{"compound": "orthorhombic CsLiNpS3", "space_group": "Cmcm", "method": "r2SCAN", "largest atomic moment [μB]": 2.93, "magnetisation [T]": 0.00}
{"compound": "BPS3", "space_group": "P213", "method": "r2SCAN", "density [g/cm³]": 1.43, "cohesive energy [eV/atom]": 4.04}
{"compound": "fluorite-type niobium dihydride", "method": "PET-OMat-S (machine-learned potential)", "lowest optical phonon at the zone centre (negative if imaginary) [cm⁻¹]": 1081}
{"compound": "tetragonal In5LiNa", "space_group": "P4/mmm", "method": "r2SCAN", "shear modulus [GPa]": 15, "Young's modulus [GPa]": 39}
{"compound": "trigonal ordered MgCl1.5Br0.5", "space_group": "P3m1", "method": "GW (G₀W₀@PBE)", "calculated band gap [eV]": 7.01}
{"compound": "orthorhombic Cl2K5NaO2", "space_group": "Amm2", "method": "r2SCAN+rVV10", "density [g/cm³]": 2.18, "energy above competing phases [meV/atom]": 36, "cohesive energy [eV/atom]": 3.04}
{"compound": "orthorhombic AsLaTe", "space_group": "Pnma", "method": "r2SCAN", "density [g/cm³]": 6.55, "energy above competing phases [meV/atom]": -47}
{"compound": "hexagonal Ga4Hg2Y3", "space_group": "P-62m", "method": "r2SCAN", "bulk modulus [GPa]": 77}
{"compound": "delafossite-type copper tantalum nitride", "method": "r2SCAN+rVV10 with independent particles and HSE06's gap", "electronic permittivity by independent particles": 11.21, "spread of the onset of absorption between polarisations [eV]": 0.00, "limiting solar efficiency of a film 500 nm thick [%]": 24.1, "absorption coefficient at 589 nm [per μm]": 16.95}
{"compound": "rhombohedral C2CaMnO6", "space_group": "R-3", "method": "r2SCAN", "volume [Å³ per atom]": 11.2}
{"compound": "tetragonal Ba2NNb5O8", "space_group": "P4/mmm", "method": "r2SCAN", "calculated band gap [eV]": 0.00}
{"compound": "hawleyite (cadmium sulfide)", "system": "-3.6% biaxial strain in the (001) plane, other dimensions held", "experiment": "unstrained CdS (zincblende, F-43m): band gap = 2.4 eV (300 K, direct)", "method": "GW (G₀W₀@PBE)", "calculated band gap [eV]": 2.08}